First-principles data

Crystal; Space group; Functional; Result
MgIn2SeSTe2; P1, No. 1; HSE06; volume of the unit cell (7 atoms) 222.9 Å³
HfCu2Zn; Fm-3m, No. 225; PET-OMAD-S (machine-learned potential); "unit-cell volume 225.8 Å³; number of atoms in the cell 16"